AlIn2N3(100) in I-4m2, 8.4 Å thick layer by HSE06 -> surface electron affinity χ 4.20 eV
Mo6V12Ti in P-1 by r2SCAN -> Ti-3d N(E_F) per eV per Ti atom 0.92, V-3d N(E_F) per eV per V atom 1.12, Mo-4d N(E_F) per eV per Mo atom 0.47
Mg5AgO6 in C2/m by r2SCAN -> mean Bader effective charge Q_B of Ag 0.85 e, mean Bader effective charge Q_B of Mg 1.75 e, mean Bader effective charge Q_B of O -1.60 e
GaAgSeS in I212121, Se vacancy (V_Se) by r2SCAN with HSE06 band edges -> ZPL (h⁺ capture at q = -1) 1.44 eV, lattice reorganization energy λ (h⁺ capture, initial q = -1) 0.25 eV, avg. phonon energy (h⁺ capture at q = -1) 25 meV, classical activation energy for non-radiative capture of a hole by the defect with charge -1 1.45 eV, vertical emission energy for radiative hole capture by the -1 state 1.20 eV, spectral width of the emission at T = 300 K (h⁺ capture, initial q = -1) 0.28 eV
ZnWO4 in P21/c by r2SCAN -> electric field gradient (EFG) V_zz at zinc nuclei -5.00 ×10²¹ V/m², Zn-site field-gradient asymmetry parameter 0.78, magnitude of the Zn quadrupole coupling constant 14.7 MHz, highest pure quadrupole resonance frequency of zinc 4.05 MHz, electric field gradient (EFG) V_zz at tungsten nuclei -44.0 ×10²¹ V/m², W-site field-gradient asymmetry parameter 0.36
C24H16Cd2N18 in P-1 by r2SCAN+rVV10 -> modulus of rigidity 5.7 GPa, elastic modulus 15.1 GPa, Poisson's coefficient ν 0.31, crystallographic density D_x 2.06 g/cm^3, incompressibility K 12.1 GPa, A^U 3.0
Ca3Li4Si2N6 in C2/m by r2SCAN -> average electron effective mass 0.72 m_0
Au2Ca in Imma by PBEsol + SOC -> ħω_p,a 5.8 eV, b-axis plasma energy 4.5 eV, ω_p (E ∥ c) 5.0 eV
Ti4Lu2O11 in C2/c, O vacancy (V_O), site (0.13, 0.2, 0.95), multiplicity 8, Wyckoff letter f by HSE06 (remark: further charges may be stable) -> (2+/+) double donor level above the valence band 3.76 eV, (2+/+) double donor level below the conduction band 1.05 eV, (+/0) donor level above the valence band 3.96 eV, (+/0) donor level below the conduction band 0.85 eV
Sr4Hf3SnO12 in P-1, Al on Sn's site by r2SCAN with HSE06 band edges (remark: further charges may be stable) -> (0/−) acceptor level above the valence band 1.08 eV, (0/−) acceptor level below the conduction band 4.85 eV
ScNiZn3Bi4 in P1 by r2SCAN+rVV10 -> crystallographic density D_x 8.96 g/cm^3, energy above the lowest-energy combination of other phases 67 meV per atom, E_coh 2.92 eV/atom, D(E_F) 0.27 per eV per atom
ZrK4S4 in P-1 by r2SCAN+rVV10 -> effective mass of electrons at an angle of 21° to [1−1−1] 0.76 m_0, effective mass of electrons at an angle of 3° to [01−1] 1.3 m_0, effective mass m_n* for electrons 21° away from the a axis 1.4 m_0
Au2PdBa2 in C2/m by r2SCAN -> maximum ρλ over the transport axes 42.6 ×10⁻¹⁶ Ω m²
tavorite lithium nickel fluorosulfate, at a temperature of 300 K by r2SCAN+U -> phonon frequency below which 50% of the heat is carried 64 cm^-1, phonon frequency below which 90% of the heat is carried 184 cm^-1
ZnSrAsF in P4/nmm, H interstitial (H_i), at the chemical potential limit most favorable to the defect by r2SCAN with HSE06 band edges -> defect formation energy E^f for a mid-gap Fermi level 1.94 eV
La2CuSn2 in C2/m by r2SCAN -> La-5d N(E_F) per eV per La atom 0.51, La-4f N(E_F) per eV per La atom 0.056, Cu-3d N(E_F) per eV per Cu atom 0.057, Sn-5s N(E_F) per eV per Sn atom 0.015, Sn-5p N(E_F) per eV per Sn atom 0.19
CuPd6Sr2Ge in C2/m by r2SCAN -> electric field gradient (EFG) V_zz at strontium nuclei 0.66 ×10²¹ V/m², Sr-site field-gradient asymmetry parameter 0.23, magnitude of the Sr quadrupole coupling constant 4.87 MHz, highest pure quadrupole resonance frequency of strontium 0.807 MHz, electric field gradient (EFG) V_zz at copper nuclei -4.19 ×10²¹ V/m², Cu-site field-gradient asymmetry parameter 0.31
monoclinic distrontium silicate, Sr vacancy (V_Sr), 4e site (0.31, 0.16, 0.08) by r2SCAN with HSE06 band edges (remark: further charges may be stable) -> zero-phonon line (ZPL) for electron capture at q = -1 4.38 eV, structural relaxation energy after a defect of charge -1 captures an electron 1.54 eV, avg. phonon energy (e⁻ capture at q = -1) 66 meV, lower limit of the Huang-Rhys parameter for electron capture at q = -1 23.3, classical nonradiative multiphonon (NMP) barrier for electron capture in charge state -1 1.31 eV, peak emission energy E_em for electron capture at charge -1 (if radiative) 2.84 eV
AlIn4PSb4 in R3m by HSE06 -> ΔH_f -0.22 eV/atom
Au3Pd3Zr2 in R32 by r2SCAN -> imaginary part of the interband dielectric function at 0.5 eV 12, imaginary part of the interband dielectric function at 0.75 eV 3.8, imaginary part of the interband dielectric function at 1 eV 2.2, imaginary part of the interband dielectric function at 1.25 eV 4.7, imaginary part of the interband dielectric function at 1.5 eV 13, imaginary part of the interband dielectric function at 2 eV 30
AgAs15 in P-1 by r2SCAN+rVV10 -> electric field gradient (EFG) V_zz at silver nuclei -8.80 ×10²¹ V/m², Ag-site field-gradient asymmetry parameter 0.45
Pd3EuS4 in Pm-3n by r2SCAN -> single-crystal elastic constant C11 166 GPa, single-crystal elastic constant C12 76.1 GPa, single-crystal elastic constant C44 33.3 GPa
InRh2SrGe in P4/nmm by r2SCAN -> number of electrons in occupied 4s states per Ge atom 1.5, E_F-referenced center of mass of the occupied Ge 4s partial DOS -9.31 eV, number of electrons in occupied 4p states per Ge atom 2.9, E_F-referenced center of mass of the occupied Ge 4p partial DOS -3.53 eV
Ag3SbS4 in I-42m by r2SCAN -> magnitude of the S quadrupole coupling constant 29.3 MHz, highest pure quadrupole resonance frequency of sulfur 14.7 MHz
Ni2RhPt in I-4m2 by r2SCAN (remark: metallic, and in good metals electrons carry most of the heat) -> ratio of bulk modulus to shear modulus 2.39, compressional wave velocity 5.22 km s⁻¹, shear sound velocity 2.70 km s⁻¹, average speed of sound 3.03 km s⁻¹, Debye temperature T_D 385 K, minimum lattice thermal conductivity 1.1 W/(m K)
La3Ni2RhPt6 in R-3m by r2SCAN -> compression modulus 163 GPa
Ni4HfMg in F-43m by PBEsol -> atomic volume 12.8 A^3/atom
CoTi3 in Pnma by r2SCAN -> Co local moment 0.38 Bohr magnetons
Zn3MnFe8O16 in P-4m2 by r2SCAN+U -> compression modulus 181 GPa
manganese(II) metasilicate in C2/c by Meep, on r2SCAN+U with the gap of HSE06 -> extinction ratio of the wire-grid polariser at a wavelength of 248 nm 0.2 dB, pass-axis transmittance of the wire grid at 248 nm 98 %
InSiGe2C3N in Pm by PBEsol -> ΔH_f 0.18 eV/atom
RuWTi2 in P4/mmm by r2SCAN -> plasma energy 6.59 eV, rms Fermi velocity ⟨v_F²⟩^(1/2) 5.94 ×10⁵ m/s, electrical resistivity times electron MFP 7.05 ×10⁻¹⁶ Ω m², minimum plasma frequency 5.97 eV, largest intraband plasma frequency 6.87 eV, ρ_0λ along the best axis 6.40 ×10⁻¹⁶ Ω m²